| formula | space group | theory | remark | result |
|---|---|---|---|---|
| Mg4VN4 | P-43m | WC | another spin order may be lower | magnetic moment per formula unit 1.00 μB |
| V2MnRu3 | P4/mmm | mBEEF | not the ground state | total spin moment per formula unit 4.79 μB |
| titanite-type CaGe2O5 | C2/c | DFT (PBE) | - | net magnetic moment 0.00 μB/formula unit |
| BaPd2InSn | P4/nmm | r2SCAN meta-GGA | - | magnetic moment 0.00 μB per formula unit |
| TmAgTe2 | P-421m | r2SCAN meta-GGA | 4f moments left out | total spin moment per formula unit 0.00 μB |
| Zn3WN4 | Pmn21 | r2SCAN meta-GGA | - | total spin moment 0.00 μB per formula unit |
| Ca4V3O7 | R-3 | r2SCAN+U | - | magnetic moment 0.00 μB per formula unit |
| Yb4Bi3 | I-43d | r2SCAN+rVV10 | - | magnetic moment 0.87 μB/formula unit |
| FeCo8 | I4/mmm | r2SCAN meta-GGA | - | total spin moment per formula unit 17.30 μB |
| K2MgSi2O6 | I-42m | r2SCAN meta-GGA | - | total magnetic moment 0.00 μB per formula unit |
| Rb2TlP7 | Cc | r2SCAN+rVV10 | - | total magnetic moment per formula unit 0.00 μ_B |
| Tm5IrSb2 | Pbam | r2SCAN+rVV10 | 4f moments left out | total magnetic moment per formula unit 0.00 μB |
| Sr2Ca2Bi2O | I4/mmm | r2SCAN meta-GGA | - | total magnetic moment 0.00 μB per formula unit |
| KNaGdTaO5 | P4/nmm | r2SCAN meta-GGA | - | net moment per formula unit 7.00 μB |
| ErPtSb | F-43m | r2SCAN meta-GGA | other calculations of this phase find no net moment | total spin moment 2.95 μB/formula unit |
| NaCuNpBr6 | P-31c | r2SCAN+U+rVV10 | - | total spin moment 3.00 μB per formula unit |